compound  symmetry  method  result
rhombohedral Ta2GaC  R-3m, no. 166  DFT (r2SCAN)  shortest Ta–C bond length 2.17 Å; shortest Ta–Ga bond length 2.85 Å
cubic BaPd3Rh4O12  Im-3, no. 204  DFT (r2SCAN)  shortest Pd–O bond length 1.99 Å; shortest Rh–O bond length 2.03 Å; shortest Ba–O bond length 2.74 Å
rhombohedral ZrW2Mn9  R-3m, no. 166  DFT (r2SCAN)  shortest Mn–Mn distance 2.38 Å; shortest W–Mn bond length 2.80 Å; shortest Zr–Mn bond length 2.84 Å
triclinic CuGe12Si16P3  P1, no. 1  DFT (r2SCAN)  shortest Ge–P bond length 2.35 Å; shortest Ge–Si bond length 2.37 Å